First-principles data

Sr2ZnAsBi (P2_1/m)
functional: r2SCAN
min. optical phonon freq. at Γ (imag. as negative): 35.45 cm⁻¹
mean κ_lat (T = 300 K): 1.377 W/(m K)
direction-averaged lattice contribution to the thermal conductivity at 300 K with every element isotopically pure: 1.381 W/(m K)

TiSiO4 (Cmmm), at 5 GPa
functional: PBEsol
min. optical phonon freq. at Γ (imag. as negative): 113.5 cm⁻¹
mean κ_lat (T = 300 K): 29.73 W/(m K)
direction-averaged lattice contribution to the thermal conductivity at 300 K with every element isotopically pure: 30.01 W/(m K)

Ti2RuSi2 (Immm), -0.8% biaxial strain in the (001) plane
functional: PET-OMat-S (machine-learned potential)
min. optical phonon freq. at Γ (imag. as negative): 143.2 cm⁻¹

YRu2P2 (I4/mmm), on the lattice of ScRu2P2
functional: HSE06
min. optical phonon freq. at Γ (imag. as negative): 121.5 cm⁻¹